Computed values

Crystal & Symmetry & Functional & Result \\
\hline
trigonal C2Na2Pt & #164 & PBE & unit cell volume 93.95 Å³; number of formula units Z 1 \\
CsMoN2 & Pbcm & r²SCAN & volume of the conventional unit cell 654.1 Å³; number of atoms in the cell 32 \\
cubic Ga3LiTe5 & #198 & r2SCAN+rVV10 & volume of the unit cell (36 atoms) 1051 Å³ \\
V5GaSn2 & I4/mcm & r²SCAN & unit-cell volume 527.7 Å³; number of formula units Z 4 \\
Ta2V3Ru & R-3m & r²SCAN & unit cell volume (hexagonal axes) 270.0 Å³; number of atoms in the cell 18 \\
cubic CuInPdTi & #216 & HISS+SOC & unit cell volume (16 atoms) 249.5 Å³ \\
hexagonal Os3W & #194 & r²SCAN & cell volume V 115.5 Å³; number of atoms in the cell 8; volume per atom 14.44 Å³ \\
cubic ordered Mg0.5Zn0.5Rh & #225 & HSEsol & cell volume 217.4 Å³; number of atoms in the cell 16 \\